elpasolite F₆FeNaRb₂ by r2SCAN + spin-orbit coupling → magnetic anisotropy constant -0.035 MJ/m³
2H-barium nickelate, yttrium atom occupying a barium lattice site by r2SCAN with HSE06 band edges → emission width at 300 K (hole capture at charge 0) 0.58 eV
Co5Pd8S14 (space group C222) by r²SCAN (remark: the magnetic order is undecided) → net magnetic moment 0.07 μB/atom
Nb6BiSb (space group Pm-3) by r²SCAN → colour CIELAB (L*) 81, colour CIELAB (a*) -3, colour CIELAB (b*) 2, colour CIELAB (C*) 3
IS₈Si₂Tb₃ (space group #15) by r²SCAN → strongest infrared line 557 cm-1, strongest infrared line's intensity 762 km/mol, total infrared intensity 5681 km/mol, highest polar longitudinal frequency 584 cm-1
B₃BiNiO₇ (space group #39) by HSE → calculated least direct gap 4.14 eV, calculated band gap with spin-orbit coupling 3.69 eV
La₂O₂(CO₃) (lanthanum oxycarbonate) (space group #15) by r²SCAN → elastic constant (C44) 57.6 GPa, elastic constant (C55) 57.4 GPa, elastic constant (C66) 37.8 GPa, elastic constant (C15) 0.7 GPa, elastic constant (C25) 0.0 GPa, elastic constant (C35) 0.4 GPa
BiCu₄Sb₃Sr₂ (space group #115) by r²SCAN → nearest neighbours (Cu–Sb) 2.55 Å, nearest neighbours (Cu–Bi) 2.75 Å, nearest neighbours (Sr–Cu) 3.41 Å
AuBaGaIn₂ (space group #107) by r²SCAN → states at the Fermi level 0.37 per eV per atom
Al₄InTe₇ (space group #31) by r2SCAN+rVV10 → field gradient Vzz (In) -7.31 ×10²¹ V/m², field gradient's asymmetry (In) 0.43, quadrupole coupling size (In) 136 MHz, highest NQR line (In) 22.4 MHz
AsPd₂Sc₅ (space group #69), neutral arsenic on the palladium site, 32-site supercell, all Δμ = 0 relative to the elemental phases by HSE (remark: doubtful: it includes the strain energy of another functional's geometry) → formation energy -0.60 eV
Cr₃FeZr₂ (space group #38) by r²SCAN → electrons per atom (filled shells, Zr 4d) 3.1, band centre from the Fermi level (filled shells, Zr 4d) -1.79 eV, electrons per atom (filled shells, Cr 3d) 5.0, band centre from the Fermi level (filled shells, Cr 3d) -1.94 eV, electrons per atom (filled shells, Fe 3d) 6.7, band centre from the Fermi level (filled shells, Fe 3d) -2.53 eV